At the DFT-r2SCAN level, tetragonal WCuNi6 (space group P4/mmm) shows a unit-cell volume (Z = 1) of 88.98 Å³ and a volume per atom of 11.12 Å³.
According to DFT-PBE, monoclinic HfZrSiGeO8 (space group Pm) has a unit cell volume of 139.1 Å³ and a number of formula units Z of 1.
At the DFT-PBEsol level, monoclinic ordered In0.75Al0.25Sb0.25P0.75 (space group Pm) shows a conventional cell volume (8 atoms) of 208.2 Å³.
At the DFT-PBEsol level, cubic Ni (nickel) (space group Fm-3m) shows a unit-cell volume (4 atoms) of 41.66 Å³ and a volume per atom of 10.42 Å³.
According to HSEsol, tetragonal AgHfPd2 (space group P4/mmm) has a conventional cell volume (Z = 1) of 65.75 Å³.
At the DFT-HSE06 level, Nb10FeCo (space group I4/mmm) shows a unit cell volume of 407.9 Å³, a number of atoms in the cell of 24 and a volume per atom of 16.99 Å³.
According to DFT-r2SCAN, Sr2GdTaO6 (space group P21/c) has a unit cell volume of 286.8 Å³, a number of atoms in the cell of 20 and a volume per atom of 14.34 Å³.
At the DFT-PBEsol level, Na2LiGaI4 (space group I4/mmm) shows a unit cell volume (Z = 2) of 501.5 Å³ and a volume per atom of 31.34 Å³.